Computed values

With r2SCAN meta-GGA, we obtain for Li2RhH2 (I4/mmm) an E$_f$ of -0.4 eV/atom.

Calculations on Ca13Ni2Sn2 (Immm) with r2SCAN meta-GGA yield an E$_f$ of -0.2 eV/atom.

With r²SCAN+rVV10, we obtain for KRuO3 (R-3) an E$_f$ of -1.4 eV/atom.

With SevenNet-l3i5 (machine-learned potential), we obtain for NbN (Fm$\bar{3}$m, no. 225) an E$_f$ of -0.9 eV/atom. As measured, NbN (phase not stated) has a formation enthalpy of -237.7 kJ/mol (298 K).

Calculations on Co$_2$RuTa (P4/mmm, no. 123) with r2SCAN meta-GGA (remark: doubtful: it includes the strain energy of another functional's geometry) yield an E$_f$ of -0.1 eV/atom.

With r2SCAN meta-GGA, we obtain for CeIr2 (Fd-3m) an E$_f$ of -0.8 eV/atom.

Calculations on CuNa$_4$KO$_3$ (P4mm, no. 99) with r2SCAN meta-GGA yield an E$_f$ of -1.3 eV/atom.

Calculations on CrPdF$_6$ (P$\bar{1}$, no. 2) with r2SCAN meta-GGA yield an E$_f$ of -2.3 eV/atom.

Calculations on NbTaLi$_2$O$_4$ (I$\bar{4}$m2, no. 119) with r2SCAN meta-GGA yield an E$_f$ of -2.3 eV/atom.

Calculations on K2TlInI4 (Fmmm) with r2SCAN meta-GGA yield an E$_f$ of -1.1 eV/atom.

Calculations on PtRb$_2$F$_6$ (P$\bar{3}$m1, no. 164) with r²SCAN+rVV10 yield an E$_f$ of -2.4 eV/atom.

Calculations on MoN (P6$_3$/mmc, no. 194) with BLYP (remark: doubtful: it includes the strain energy of another functional's geometry) yield an E$_f$ of -0.5 eV/atom. Experimentally, MoN (phase not stated) has a formation enthalpy of -70 kJ/mol.

With LAK, we obtain for ZrCrN2 (P-3m1) (remark: not the ground state; doubtful: it includes the strain energy of another functional's geometry) an E$_f$ of -1.0 eV/atom.

With r2SCAN meta-GGA, we obtain for TaLi$_5$S$_4$Br$_2$ (Amm2, no. 38) an E$_f$ of -1.5 eV/atom.

Calculations on layered perovskite Sr2MoO4 (I4/mmm) with r2SCAN meta-GGA yield an E$_f$ of -2.7 eV/atom.

Calculations on monoclinic YO$_2$H with r²SCAN+rVV10 yield an E$_f$ of -2.9 eV/atom.

Calculations on LiGeAsTe (Pca21) with r2SCAN meta-GGA yield an E$_f$ of -0.4 eV/atom.

Calculations on GdBrF$_2$ (R$\bar{3}$m, no. 166) with r²SCAN+rVV10 yield an E$_f$ of -3.7 eV/atom.

With r2SCAN meta-GGA, we obtain for PdLaH$_3$ (Pm$\bar{3}$m, no. 221) an E$_f$ of -0.6 eV/atom.

With r2SCAN meta-GGA, we obtain for Ta$_6$CN$_2$ (P$\bar{3}$1m, no. 162) an E$_f$ of -0.9 eV/atom.

Calculations on CuCsO (Cmcm, no. 63) with r²SCAN+rVV10 yield an E$_f$ of -1.1 eV/atom.

Calculations on TlRbF$_4$ (Pbcm, no. 57) with r2SCAN meta-GGA yield an E$_f$ of -2.4 eV/atom.

Calculations on BeH(BH4) (I212121) with r2SCAN meta-GGA yield an E$_f$ of -0.1 eV/atom.

Calculations on K$_2$BF$_5$ (P2$_1$/c, no. 14) with r²SCAN+rVV10 yield an E$_f$ of -3.2 eV/atom.